First-principles data

Q: What does r²SCAN+rVV10 give for CdRb2Cs2P2 (R-3m)?
A: The mh (∥ ab) is 1.9 m₀ and the m*h,∥c is 1.2 m₀.

Task: estimate the DFT (r2SCAN) result for LuTl2KF6 (I4/m).
Answer: mh (∥ ab) 9.2 m₀ and m*h,∥c 2.1 m₀

Task: estimate the DFT (r2SCAN) result for TiMnCu2S4 (I-42m).
Answer: mh (∥ ab) 3.0 m₀ and m*h,∥c 1.9 m₀

Task: estimate the r²SCAN+rVV10 result for KHC5O4S2 (P21/c).
Answer: effective hole mass parallel to b 4.6 m₀

Task: estimate the DFT (r2SCAN) result for ZnMgS2 (Pmn21).
Answer: a-axis hole effective mass 1.0 m₀, m*h,∥c 1.1 m₀ and effective hole mass parallel to b 2.4 m₀

Q: What does r²SCAN+U give for CrFe3Li3O8 (C2/m)?
A: The effective hole mass parallel to b is 0.92 m₀, the hole band mass in a direction inclined at 3° to [100] is 1.7 m₀ and the effective hole mass along a direction tilted 3° from the normal to the a–b plane is 7.8 m₀.

Q: What does DFT (r2SCAN) give for RhTl3Na2F9 (P-3m1)?
A: The mh (∥ ab) is 3.3 m₀ and the m*h,∥c is 3.9 m₀.

Task: estimate the r²SCAN+U result for NiCu2K2F6 (C2/m).
Answer: effective hole mass parallel to b 24 m₀ and hole band mass in a direction inclined at 3° to [100] 35 m₀